CB electrons in half-Heusler HfRhSb was studied in HSE06 + SOC, where its Seebeck coefficient at 600 K (doping 1e+18 per cm³) equals -725 μV/K, its Seebeck coefficient at 600 K (doping 1e+19 per cm³) equals -527 μV/K, its Seebeck coefficient at 600 K (doping 1e+20 per cm³) equals -330 μV/K and its Seebeck coefficient at 600 K (doping 1e+21 per cm³) equals -146 μV/K.

Within r2SCAN + SOC, electrons in HfZrO4 (P21/c) is found to have a Seebeck coefficient at 600 K (doping 1e+18 per cm³) of -756 μV/K, a Seebeck coefficient at 600 K (doping 1e+19 per cm³) of -558 μV/K, a Seebeck coefficient at 600 K (doping 1e+20 per cm³) of -364 μV/K and a Seebeck coefficient at 600 K (doping 1e+21 per cm³) of -193 μV/K.

Within r2SCAN + SOC, CB electrons in orthorhombic InAlS₃ (#36) is found to have a Seebeck coefficient at 600 K (doping 1e+18 per cm³) of -530 μV/K, a Seebeck coefficient at 600 K (doping 1e+19 per cm³) of -339 μV/K, a Seebeck coefficient at 600 K (doping 1e+20 per cm³) of -192 μV/K and a Seebeck coefficient at 600 K (doping 1e+21 per cm³) of -108 μV/K.

Hole carriers in rhombohedral Bi₃InO₆ (#148) was studied in r2SCAN + SOC, where its Seebeck coefficient at 600 K (doping 1e+18 per cm³) equals 786 μV/K, its Seebeck coefficient at 600 K (doping 1e+19 per cm³) equals 588 μV/K, its Seebeck coefficient at 600 K (doping 1e+20 per cm³) equals 389 μV/K and its Seebeck coefficient at 600 K (doping 1e+21 per cm³) equals 189 μV/K.

CB electrons in tetragonal BiGa₂S₄ (#126) was studied in r2SCAN + SOC, where its Seebeck coefficient at 600 K (doping 1e+18 per cm³) equals -700 μV/K, its Seebeck coefficient at 600 K (doping 1e+19 per cm³) equals -502 μV/K, its Seebeck coefficient at 600 K (doping 1e+20 per cm³) equals -302 μV/K and its Seebeck coefficient at 600 K (doping 1e+21 per cm³) equals -92 μV/K.

Within HSE06 + SOC, hole carriers in walstromite (BaCa₂Si₃O₉) is found to have a Seebeck coefficient at 600 K (doping 1e+18 per cm³) of 740 μV/K, a Seebeck coefficient at 600 K (doping 1e+19 per cm³) of 541 μV/K, a Seebeck coefficient at 600 K (doping 1e+20 per cm³) of 341 μV/K and a Seebeck coefficient at 600 K (doping 1e+21 per cm³) of 127 μV/K.

Within r2SCAN + SOC, hole carriers in B2 barium sulfide is found to have a Seebeck coefficient at 600 K (doping 1e+18 per cm³) of 705 μV/K, a Seebeck coefficient at 600 K (doping 1e+19 per cm³) of 507 μV/K, a Seebeck coefficient at 600 K (doping 1e+20 per cm³) of 313 μV/K and a Seebeck coefficient at 600 K (doping 1e+21 per cm³) of 148 μV/K.

CB electrons in monoclinic CaVF₇ (#11) was studied in HSE06 + SOC (remark: The electrons are so heavy that they may hop rather than move in bands, which the calculation assumes), where its Seebeck coefficient at 600 K (doping 1e+18 per cm³) equals -859 μV/K, its Seebeck coefficient at 600 K (doping 1e+19 per cm³) equals -660 μV/K, its Seebeck coefficient at 600 K (doping 1e+20 per cm³) equals -462 μV/K and its Seebeck coefficient at 600 K (doping 1e+21 per cm³) equals -263 μV/K.

CB electrons in rhombohedral CuSbS₃ (#148) was studied in HSE06 + SOC, where its Seebeck coefficient at 600 K (doping 1e+18 per cm³) equals -450 μV/K, its Seebeck coefficient at 600 K (doping 1e+19 per cm³) equals -272 μV/K, its Seebeck coefficient at 600 K (doping 1e+20 per cm³) equals -144 μV/K and its Seebeck coefficient at 600 K (doping 1e+21 per cm³) equals -50 μV/K.

Within r2SCAN + SOC, holes in BiCuZrS4 (Imma) (remark: The undoped crystal's own electrons and holes change the coefficient by 10 μV/K or more up to 10¹⁹ per cm³ at 600 K and up to 10²⁰ at 900 K, and the second set's often at heavier doping and lower temperature too. Those values, of which some even have their sign reversed, hang on the gap, and on giving electrons and holes the same relaxation time. r2SCAN usually makes a gap too narrow. HSE06 gives these bands a gap of 0.87 eV) is found to have a Seebeck coefficient at 600 K (doping 1e+18 per cm³) of 147 μV/K, a Seebeck coefficient at 600 K (doping 1e+19 per cm³) of 386 μV/K, a Seebeck coefficient at 600 K (doping 1e+20 per cm³) of 218 μV/K and a Seebeck coefficient at 600 K (doping 1e+21 per cm³) of 80 μV/K.

CB electrons in monoclinic BaAg₂SiTe₂Se₂ (#5) was studied in HSE06 + SOC, where its Seebeck coefficient at 600 K (doping 1e+18 per cm³) equals -471 μV/K, its Seebeck coefficient at 600 K (doping 1e+19 per cm³) equals -276 μV/K and its Seebeck coefficient at 600 K (doping 1e+20 per cm³) equals -111 μV/K.

Within hybrid DFT (HSE06), CB electrons in orthorhombic holmium scandate (HoScO₃) (#62) is found to have a Seebeck coefficient at 600 K (doping 1e+18 per cm³) of -830 μV/K, a Seebeck coefficient at 600 K (doping 1e+19 per cm³) of -632 μV/K, a Seebeck coefficient at 600 K (doping 1e+20 per cm³) of -434 μV/K and a Seebeck coefficient at 600 K (doping 1e+21 per cm³) of -238 μV/K.

Within r2SCAN + SOC, CB electrons in tetragonal AuInTe₂ (#121) is found to have a Seebeck coefficient at 600 K (doping 1e+18 per cm³) of -465 μV/K, a Seebeck coefficient at 600 K (doping 1e+19 per cm³) of -277 μV/K, a Seebeck coefficient at 600 K (doping 1e+20 per cm³) of -146 μV/K and a Seebeck coefficient at 600 K (doping 1e+21 per cm³) of -55 μV/K.

CB electrons in orthorhombic Li₂SnTeO₆ (#34) was studied in r2SCAN + SOC, where its Seebeck coefficient at 600 K (doping 1e+18 per cm³) equals -483 μV/K, its Seebeck coefficient at 600 K (doping 1e+19 per cm³) equals -288 μV/K and its Seebeck coefficient at 600 K (doping 1e+20 per cm³) equals -117 μV/K.

CB electrons in rhombohedral RhBO₃ (#167) was studied in r2SCAN + SOC (remark: The undoped crystal's own electrons and holes change the coefficient by 10 μV/K or more up to 10¹⁸ per cm³ at 900 K, and the second set's often at heavier doping and lower temperature too. Those values hang on the gap, and on giving electrons and holes the same relaxation time. r2SCAN usually makes a gap too narrow. HSE06 gives these bands a gap of 3.13 eV), where its Seebeck coefficient at 600 K (doping 1e+18 per cm³) equals -807 μV/K, its Seebeck coefficient at 600 K (doping 1e+19 per cm³) equals -609 μV/K, its Seebeck coefficient at 600 K (doping 1e+20 per cm³) equals -412 μV/K and its Seebeck coefficient at 600 K (doping 1e+21 per cm³) equals -223 μV/K.

Within r2SCAN + SOC, hole carriers in chalcopyrite Ga₀.₅Al₀.₅P is found to have a Seebeck coefficient at 600 K (doping 1e+18 per cm³) of 655 μV/K, a Seebeck coefficient at 600 K (doping 1e+19 per cm³) of 457 μV/K, a Seebeck coefficient at 600 K (doping 1e+20 per cm³) of 264 μV/K and a Seebeck coefficient at 600 K (doping 1e+21 per cm³) of 98 μV/K.

Hole carriers in layered lithium trititanate was studied in r2SCAN + SOC (remark: The holes are so heavy that they may hop rather than move in bands, which the calculation assumes), where its Seebeck coefficient at 600 K (doping 1e+18 per cm³) equals 829 μV/K, its Seebeck coefficient at 600 K (doping 1e+19 per cm³) equals 630 μV/K, its Seebeck coefficient at 600 K (doping 1e+20 per cm³) equals 432 μV/K and its Seebeck coefficient at 600 K (doping 1e+21 per cm³) equals 234 μV/K.

Within r2SCAN + SOC, electrons in C8H10K2N2Zn (C2/c) is found to have a Seebeck coefficient at 600 K (doping 1e+18 per cm³) of -743 μV/K, a Seebeck coefficient at 600 K (doping 1e+19 per cm³) of -545 μV/K, a Seebeck coefficient at 600 K (doping 1e+20 per cm³) of -346 μV/K and a Seebeck coefficient at 600 K (doping 1e+21 per cm³) of -147 μV/K.

CB electrons in rhombohedral niobium(III) oxide (Nb₂O₃) (#148) was studied in r2SCAN + SOC (remark: The undoped crystal's own electrons and holes change the coefficient by 10 μV/K or more up to 10¹⁹ per cm³ at 300 K, up to 10²¹ at 600 K and up to 10²¹ at 900 K, and the second set's often at heavier doping and lower temperature too. Those values, of which some even have their sign reversed, hang on the gap, and on giving electrons and holes the same relaxation time. r2SCAN usually makes a gap too narrow. HSE06 gives these bands a gap of 0.49 eV; The electrons are so heavy that they may hop rather than move in bands, which the calculation assumes), where its Seebeck coefficient at 600 K (doping 1e+18 per cm³) equals 179 μV/K, its Seebeck coefficient at 600 K (doping 1e+19 per cm³) equals 171 μV/K, its Seebeck coefficient at 600 K (doping 1e+20 per cm³) equals 11 μV/K and its Seebeck coefficient at 600 K (doping 1e+21 per cm³) equals -216 μV/K.

Within r2SCAN + SOC, CB electrons in corundum-type Mg₄Ta₂O₉ (#165) is found to have a Seebeck coefficient at 600 K (doping 1e+18 per cm³) of -646 μV/K, a Seebeck coefficient at 600 K (doping 1e+19 per cm³) of -448 μV/K and a Seebeck coefficient at 600 K (doping 1e+20 per cm³) of -256 μV/K.

Hole carriers in cubic Cu₃AsO₄ (#215) was studied in r2SCAN + SOC (remark: The undoped crystal's own electrons and holes change the coefficient by 10 μV/K or more up to 10²¹ per cm³ at 300 K, up to 10²¹ at 600 K and up to 10²¹ at 900 K, and the second set's often at heavier doping and lower temperature too. Those values, of which some even have their sign reversed, hang on the overlap, and on giving electrons and holes the same relaxation time. r2SCAN can close a real gap. HSE06 gives these bands a gap of 0.36 eV), where its Seebeck coefficient at 600 K (doping 1e+18 per cm³) equals -7 μV/K, its Seebeck coefficient at 600 K (doping 1e+19 per cm³) equals -7 μV/K, its Seebeck coefficient at 600 K (doping 1e+20 per cm³) equals -6 μV/K and its Seebeck coefficient at 600 K (doping 1e+21 per cm³) equals 1 μV/K.

Within r2SCAN + SOC, holes in CdZn4Te4S (Imm2) is found to have a Seebeck coefficient at 600 K (doping 1e+18 per cm³) of 530 μV/K, a Seebeck coefficient at 600 K (doping 1e+19 per cm³) of 335 μV/K, a Seebeck coefficient at 600 K (doping 1e+20 per cm³) of 163 μV/K and a Seebeck coefficient at 600 K (doping 1e+21 per cm³) of 57 μV/K.

Within r2SCAN + SOC, hole carriers in monoclinic Sr₄Bi₂O (#11) (remark: The undoped crystal's own electrons and holes change the coefficient by 10 μV/K or more up to 10¹⁹ per cm³ at 600 K and up to 10²⁰ at 900 K, and the second set's often at heavier doping and lower temperature too. Those values, of which some even have their sign reversed, hang on the gap, and on giving electrons and holes the same relaxation time. r2SCAN usually makes a gap too narrow. HSE06 gives these bands a gap of 0.14 eV) is found to have a Seebeck coefficient at 600 K (doping 1e+18 per cm³) of -28 μV/K, a Seebeck coefficient at 600 K (doping 1e+19 per cm³) of 261 μV/K, a Seebeck coefficient at 600 K (doping 1e+20 per cm³) of 149 μV/K and a Seebeck coefficient at 600 K (doping 1e+21 per cm³) of 46 μV/K.

Hole carriers in cubic Sr₄Bi₆O₁₉ (#197) was studied in HSE06 + SOC (remark: The holes are so heavy that they may hop rather than move in bands, which the calculation assumes), where its Seebeck coefficient at 600 K (doping 1e+18 per cm³) equals 816 μV/K, its Seebeck coefficient at 600 K (doping 1e+19 per cm³) equals 618 μV/K, its Seebeck coefficient at 600 K (doping 1e+20 per cm³) equals 418 μV/K and its Seebeck coefficient at 600 K (doping 1e+21 per cm³) equals 214 μV/K.

Hole carriers in orthorhombic gallium(III) sulfide (Ga₂S₃) (#44) was studied in r2SCAN + SOC, where its Seebeck coefficient at 600 K (doping 1e+18 per cm³) equals 674 μV/K, its Seebeck coefficient at 600 K (doping 1e+19 per cm³) equals 476 μV/K, its Seebeck coefficient at 600 K (doping 1e+20 per cm³) equals 282 μV/K and its Seebeck coefficient at 600 K (doping 1e+21 per cm³) equals 110 μV/K.

Within HSE06 + SOC, hole carriers in tetragonal CsNaTe (#129) is found to have a Seebeck coefficient at 600 K (doping 1e+18 per cm³) of 588 μV/K, a Seebeck coefficient at 600 K (doping 1e+19 per cm³) of 391 μV/K, a Seebeck coefficient at 600 K (doping 1e+20 per cm³) of 205 μV/K and a Seebeck coefficient at 600 K (doping 1e+21 per cm³) of 99 μV/K.

Holes in V2O5 (P21/c) was studied in HSE06 + SOC (remark: The holes are so heavy that they may hop rather than move in bands, which the calculation assumes), where its Seebeck coefficient at 600 K (doping 1e+18 per cm³) equals 840 μV/K, its Seebeck coefficient at 600 K (doping 1e+19 per cm³) equals 642 μV/K, its Seebeck coefficient at 600 K (doping 1e+20 per cm³) equals 444 μV/K and its Seebeck coefficient at 600 K (doping 1e+21 per cm³) equals 246 μV/K.

Within r2SCAN + SOC, hole carriers in rhombohedral CuTaO₃ (#148) (remark: The undoped crystal's own electrons and holes change the coefficient by 10 μV/K or more up to 10¹⁸ per cm³ at 900 K, and the second set's often at heavier doping and lower temperature too. Those values hang on the gap, and on giving electrons and holes the same relaxation time. r2SCAN usually makes a gap too narrow. HSE06 gives these bands a gap of 2.93 eV; The holes are so heavy that they may hop rather than move in bands, which the calculation assumes) is found to have a Seebeck coefficient at 600 K (doping 1e+18 per cm³) of 904 μV/K, a Seebeck coefficient at 600 K (doping 1e+19 per cm³) of 706 μV/K, a Seebeck coefficient at 600 K (doping 1e+20 per cm³) of 508 μV/K and a Seebeck coefficient at 600 K (doping 1e+21 per cm³) of 309 μV/K.

Within r2SCAN + SOC, holes in Ba4BiInO8 (Cmmm) is found to have a Seebeck coefficient at 600 K (doping 1e+18 per cm³) of 745 μV/K, a Seebeck coefficient at 600 K (doping 1e+19 per cm³) of 547 μV/K, a Seebeck coefficient at 600 K (doping 1e+20 per cm³) of 350 μV/K and a Seebeck coefficient at 600 K (doping 1e+21 per cm³) of 162 μV/K.

Within HSE06 + SOC, hole carriers in tetragonal SrGa₂Te₄ (#97) is found to have a Seebeck coefficient at 600 K (doping 1e+18 per cm³) of 527 μV/K, a Seebeck coefficient at 600 K (doping 1e+19 per cm³) of 333 μV/K, a Seebeck coefficient at 600 K (doping 1e+20 per cm³) of 164 μV/K and a Seebeck coefficient at 600 K (doping 1e+21 per cm³) of 78 μV/K.

Hole carriers in orthorhombic ordered Cd₀.₅Zn₀.₅S (#33) was studied in HSE06 + SOC, where its Seebeck coefficient at 600 K (doping 1e+18 per cm³) equals 667 μV/K, its Seebeck coefficient at 600 K (doping 1e+19 per cm³) equals 470 μV/K, its Seebeck coefficient at 600 K (doping 1e+20 per cm³) equals 278 μV/K and its Seebeck coefficient at 600 K (doping 1e+21 per cm³) equals 117 μV/K.

Within HSE06 + SOC, electrons in K4Ru(NO2)6 (R-3) (remark: The electrons are so heavy that they may hop rather than move in bands, which the calculation assumes) is found to have a Seebeck coefficient at 600 K (doping 1e+18 per cm³) of -811 μV/K, a Seebeck coefficient at 600 K (doping 1e+19 per cm³) of -613 μV/K, a Seebeck coefficient at 600 K (doping 1e+20 per cm³) of -414 μV/K and a Seebeck coefficient at 600 K (doping 1e+21 per cm³) of -216 μV/K.